DFT results

With r2SCAN + SOC, we obtain for Ni₇Pt₅ [C2/m, No. 12] a MAE/V of 1.15 MJ/m³, a magnetic anisotropy energy (MAE) of 0.16 meV per magnetic atom, an anisotropy field of 5.0 T, a hardness parameter κ of 2.08, a theoretical limit of the magnetic energy product (BH)_max of 67 kJ/m³ and a μ₀M_spin of 0.58 T. Calculations on Ba₄MnRuO₈ [Cmmm, No. 65] with r2SCAN + SOC yield a MAE/V of 0.016 MJ/m³ and a magnetic anisotropy energy (MAE) of 0.011 meV per magnetic atom.